DFT results

1. LaOS (Cmce), at 300 K: r2SCAN median mean free path of heat-carrying phonons 31 nm, median group velocity of heat-carrying phonons 2.8 km/s, median lifetime of heat-carrying phonons 11 ps
2. dolomite-type SrMg(CO₃)₂, calculated at 300 K: r2SCAN median mean free path of heat-carrying phonons 4.9 nm, median group velocity of heat-carrying phonons 3.0 km/s
3. double perovskite Ba₂ScNbO₆, calculated at 600 K: r2SCAN median mean free path of heat-carrying phonons 6.1 nm, median group velocity of heat-carrying phonons 3.4 km/s, median lifetime of heat-carrying phonons 2.7 ps
4. beta-Li₃TaO₄, calculated at 300 K: r2SCAN median mean free path of heat-carrying phonons 28 nm, median group velocity of heat-carrying phonons 3.3 km/s, median lifetime of heat-carrying phonons 8.0 ps
5. aragonite-type PrBO₃, calculated at 300 K: r2SCAN median mean free path of heat-carrying phonons 19 nm, median group velocity of heat-carrying phonons 3.0 km/s, median lifetime of heat-carrying phonons 5.8 ps
6. AgHg₂GaS₄ (I4̄2m), calculated at 300 K: r2SCAN median mean free path of heat-carrying phonons 3.1 nm, median group velocity of heat-carrying phonons 1.1 km/s, median lifetime of heat-carrying phonons 2.3 ps
7. Mg₂SnO₄ (Pbam), calculated at 600 K: r2SCAN median mean free path of heat-carrying phonons 9.7 nm, median group velocity of heat-carrying phonons 4.0 km/s, median lifetime of heat-carrying phonons 2.4 ps
8. LaMnSbO₆ (P312), calculated at 600 K: r²SCAN+U median mean free path of heat-carrying phonons 12 nm, median group velocity of heat-carrying phonons 2.9 km/s, median lifetime of heat-carrying phonons 4.6 ps
9. In₂SnTeO₈ (Cmmm), calculated at 600 K: r2SCAN median mean free path of heat-carrying phonons 26 nm, median group velocity of heat-carrying phonons 3.5 km/s, median lifetime of heat-carrying phonons 7.3 ps
10. Ge₂SiAs₃ (C2/m), calculated at 300 K: r²SCAN+rVV10 median mean free path of heat-carrying phonons 120 nm, median group velocity of heat-carrying phonons 2.2 km/s, median lifetime of heat-carrying phonons 47 ps
11. Y₂MnScS₆ (P2₁/c), calculated at 300 K: r2SCAN median mean free path of heat-carrying phonons 15 nm, median group velocity of heat-carrying phonons 2.5 km/s, median lifetime of heat-carrying phonons 5.4 ps
12. Ca2AlSbO6 (P21/c), at 600 K: r2SCAN median mean free path of heat-carrying phonons 20 nm, median group velocity of heat-carrying phonons 4.2 km/s, median lifetime of heat-carrying phonons 3.9 ps